Calculations on tetragonal I3 Na1 O8 (P$\bar{4}$) with r2SCAN yield a vibrational entropy (50 K) of 37 J/(mol K), a vibrational entropy (100 K) of 102 J/(mol K), a vibrational entropy (200 K) of 214 J/(mol K), a vibrational entropy (298 K) of 299 J/(mol K), a vibrational entropy (600 K) of 481 J/(mol K) and a vibrational entropy (1000 K) of 626 J/(mol K). With r2SCAN, we obtain for orthorhombic Mg1 O4 Rh1 Sc1 (Imma) a vibrational entropy (50 K) of 4.2 J/(mol K), a vibrational entropy (100 K) of 19.6 J/(mol K), a vibrational entropy (200 K) of 65.8 J/(mol K), a vibrational entropy (298 K) of 111.3 J/(mol K), a vibrational entropy (600 K) of 214.2 J/(mol K) and a vibrational entropy (1000 K) of 298.9 J/(mol K). Calculations on trigonal As1 Cl1 Te1 (P3m1) with r²SCAN+rVV10 yield a vibrational entropy (50 K) of 18.3 J/(mol K), a vibrational entropy (100 K) of 49.8 J/(mol K), a vibrational entropy (200 K) of 94.2 J/(mol K), a vibrational entropy (298 K) of 122.4 J/(mol K), a vibrational entropy (600 K) of 174.0 J/(mol K) and a vibrational entropy (1000 K) of 211.8 J/(mol K). Calculations on monoclinic Ce1 Na2 S3 (C2/m) with r2SCAN yield a vibrational entropy (50 K) of 17.4 J/(mol K), a vibrational entropy (100 K) of 63.0 J/(mol K), a vibrational entropy (200 K) of 142.2 J/(mol K), a vibrational entropy (298 K) of 196.8 J/(mol K), a vibrational entropy (600 K) of 297.6 J/(mol K) and a vibrational entropy (1000 K) of 373.8 J/(mol K). Calculations on Cu2As2Se5 (C2/m) with r²SCAN+rVV10 yield a vibrational entropy (50 K) of 66.6 J/(mol K), a vibrational entropy (100 K) of 155.7 J/(mol K), a vibrational entropy (200 K) of 283.5 J/(mol K), a vibrational entropy (298 K) of 367.2 J/(mol K), a vibrational entropy (600 K) of 520.2 J/(mol K) and a vibrational entropy (1000 K) of 634.5 J/(mol K). Calculations on scacchite (MnCl2) (R-3m) with r²SCAN+U+rVV10 yield a vibrational entropy (50 K) of 10.8 J/(mol K), a vibrational entropy (100 K) of 33.9 J/(mol K), a vibrational entropy (200 K) of 73.5 J/(mol K), a vibrational entropy (298 K) of 100.5 J/(mol K), a vibrational entropy (600 K) of 151.2 J/(mol K) and a vibrational entropy (1000 K) of 189.0 J/(mol K). Experimentally, MnCl2 (R-3m) has a standard entropy of 117 J/(mol K) (298 K). Calculations on orthorhombic Cu1 Rb2 S4 Ta1 (Fddd) with r²SCAN+rVV10 yield a vibrational entropy (50 K) of 52.8 J/(mol K), a vibrational entropy (100 K) of 125.6 J/(mol K), a vibrational entropy (200 K) of 229.6 J/(mol K), a vibrational entropy (298 K) of 300.0 J/(mol K), a vibrational entropy (600 K) of 433.6 J/(mol K) and a vibrational entropy (1000 K) of 534.4 J/(mol K). Calculations on tetragonal Cd4 S1 Se1 Te2 (I$\bar{4}$2m) with r²SCAN+rVV10 yield a vibrational entropy (50 K) of 73.6 J/(mol K), a vibrational entropy (100 K) of 158.4 J/(mol K), a vibrational entropy (200 K) of 276.0 J/(mol K), a vibrational entropy (298 K) of 351.2 J/(mol K), a vibrational entropy (600 K) of 488.0 J/(mol K) and a vibrational entropy (1000 K) of 588.8 J/(mol K).